Computed values

Compound	Space group	Functional	Result
BaLa4Cu5O12 (barium lanthanum copper oxide)	P4/m	r2SCAN	hole mass (in the ab plane) 6.5 m_e; hole mass (along c) 0.41 m_e
LaTiNbO6	C2	r2SCAN	hole mass (at 7° from c) 2.9 m_e; hole mass (at 7° from the normal to the bc plane) 5.4 m_e; hole mass (along b) 6.5 m_e
MgIn2S4 (magnesium indium sulfide)	P4_122	r2SCAN	hole mass (in the ab plane) 1.0 m_e; hole mass (along c) 1.7 m_e
Ca3PdSb2 (calcium palladium antimonide)	Pnma	r2SCAN+rVV10	hole mass (along b) 0.17 m_e; hole mass (along a) 2.1 m_e; hole mass (along c) 20 m_e
PuBr3-type NpBr3	-	r2SCAN+rVV10	hole mass (along a) 2.5 m_e; hole mass (along b) 40 m_e
NaTaSiO5	C2/c	r2SCAN	hole mass (normal to the bc plane) 3.5 m_e; hole mass (along b) 5.5 m_e; hole mass (along c) 6.0 m_e
BaMoO4	C2/m	r2SCAN	hole mass (along b) 8.5 m_e; hole mass (along a) 13 m_e
Ba2(CO3)F2	Pbcn	r2SCAN	hole mass (along a) 6.1 m_e; hole mass (along b) 8.5 m_e; hole mass (along c) 13 m_e
C2H2BrN3	Pbca	r2SCAN+rVV10	hole mass (along a) 2.5 m_e; hole mass (along c) 3.3 m_e; hole mass (along b) 14 m_e
Sm6TcO12 (samarium technetium oxide)	R-3	r2SCAN	hole mass (in the ab plane) 35 m_e; hole mass (along c) 3.5 m_e
KCoRhCl6	C2	r2SCAN+U+rVV10	hole mass (at 9° from a) 4.4 m_e; hole mass (along b) 6.1 m_e; hole mass (at 9° from the normal to the ab plane) 7.5 m_e
Sr2LaRuO6 (strontium lanthanum ruthenium oxide)	P2_1/c	r2SCAN	hole mass (along b) 2.3 m_e; hole mass (along a) 3.2 m_e; hole mass (normal to the ab plane) 32 m_e
Li2AgCuS2 (lithium silver copper sulfide)	Ibam	r2SCAN	hole mass (along a) 0.88 m_e; hole mass (along c) 0.98 m_e; hole mass (along b) 1.3 m_e
Sr2In2O5 (strontium indium oxide)	C2/m	r2SCAN	hole mass (at 3° from c) 0.95 m_e; hole mass (along b) 2.3 m_e; hole mass (at 3° from the normal to the bc plane) 7.2 m_e
CsRb2MnBr5	I4/mcm	r2SCAN+U+rVV10	hole mass (in the ab plane) 9.6 m_e; hole mass (along c) 3.3 m_e
RbAgPuBr6	P-31c	r2SCAN+rVV10	hole mass (in the ab plane) 7.3 m_e
Bi2P4O13	C2/c	r2SCAN	hole mass (along c) 2.4 m_e; hole mass (along b) 3.0 m_e; hole mass (normal to the bc plane) 15 m_e
ZnMnS2	R3m	r2SCAN	hole mass (in the ab plane) 1.8 m_e; hole mass (along c) 0.65 m_e
C14H12N2NiO2	P21/c	r2SCAN+rVV10	hole mass (along b) 25 m_e; hole mass (normal to the ab plane) 36 m_e
C7H11N3O4	P21	r2SCAN+rVV10	hole mass (along a) 4.3 m_e; hole mass (along b) 4.3 m_e
Sr2PbI6 (strontium lead iodide)	C2/m	r2SCAN+rVV10	hole mass (along b) 1.2 m_e; hole mass (normal to the ab plane) 1.4 m_e; hole mass (along a) 2.7 m_e
Tm3GaO6 (thulium gallium oxide)	Cmc2_1	r2SCAN	hole mass (along c) 0.79 m_e; hole mass (along b) 9.9 m_e; hole mass (along a) 15 m_e
Ra2PoO4	I4/mmm	r2SCAN	hole mass (in the ab plane) 0.094 m_e
Rb2Tl3InBr6 (rubidium thallium indium bromide)	C2/m	r2SCAN+rVV10	hole mass (along c) 0.44 m_e; hole mass (along b) 0.45 m_e; hole mass (normal to the bc plane) 41 m_e